According to r2SCAN+rVV10 with HSE06 band edges, P vacancy in In4As3P (space group Pmm2) has a transition level (1+/1−) above E_v of 0.45 eV and a transition level (1+/1−) below E_c of 0.18 eV.
According to r2SCAN with HSE06 band edges, a vacant Ga site (Va_Ga) in Al2GaP3 (space group Cc) (remark: further charges may be stable) has a triple acceptor level (2−/3−) above E_v of 1.77 eV and a triple acceptor level (2−/3−) below E_c of 0.52 eV.